At the r2SCAN meta-GGA level, Ru2MoSi (P4/mmm) shows a wavelength (dip in reflectance) of 440 nm and a reflectance (dip in reflectance) of 55 %.

According to r2SCAN meta-GGA, NbVMoRu (P4mm) has a wavelength (dip in reflectance) of 420 nm and a reflectance (dip in reflectance) of 56 %.

At the r2SCAN meta-GGA level, Co2VPaH6 (R-3m) shows a wavelength (dip in reflectance) of 480 nm and a reflectance (dip in reflectance) of 43 %.

At the r2SCAN meta-GGA level, La2AgAu6 (P-3m1) shows a wavelength (dip in reflectance) of 400 nm and a reflectance (dip in reflectance) of 34 %.

According to r2SCAN meta-GGA, MnFeCoGe (F-43m) has a wavelength (dip in reflectance) of 600 nm and a reflectance (dip in reflectance) of 45 %.

At the r2SCAN meta-GGA level, CuVTi2 (P4/mmm) shows a wavelength (dip in reflectance) of 460 nm and a reflectance (dip in reflectance) of 45 %.

At the r2SCAN meta-GGA level, YPd6Cu (P4/mmm) shows a wavelength (dip in reflectance) of 530 nm and a reflectance (dip in reflectance) of 47 %.

At the r2SCAN meta-GGA level, GaMg (P4/mmm) shows a wavelength (dip in reflectance) of 520 nm and a reflectance (dip in reflectance) of 65 %.

At the r2SCAN meta-GGA level, InTiSe2 (R-3m) shows a wavelength (dip in reflectance) of 440 nm and a reflectance (dip in reflectance) of 27 %.

At the r2SCAN+rVV10 level, Dy4Sb3 (I-43d) shows a wavelength (dip in reflectance) of 570 nm and a reflectance (dip in reflectance) of 33 %.

According to r2SCAN meta-GGA, SnGa3Ag4Ca2 (P-4m2) has a wavelength (dip in reflectance) of 410 nm and a reflectance (dip in reflectance) of 45 %.

According to r2SCAN meta-GGA, SnPtZr (P63mc) has a wavelength (dip in reflectance) of 430 nm and a reflectance (dip in reflectance) of 45 %.

At the r2SCAN meta-GGA level, ErTl (Pm-3m) shows a wavelength (dip in reflectance) of 720 nm and a reflectance (dip in reflectance) of 60 %.

According to r2SCAN+rVV10, La4CTe2S (P2/m) has a wavelength (dip in reflectance) of 600 nm and a reflectance (dip in reflectance) of 18 %.

According to r2SCAN meta-GGA, Ga2Fe2ScC (P4/mmm) has a wavelength (dip in reflectance) of 410 nm and a reflectance (dip in reflectance) of 41 %.

At the r2SCAN meta-GGA level, Cu5Au6Zn (Immm) shows a wavelength (dip in reflectance) of 400 nm and a reflectance (dip in reflectance) of 44 %.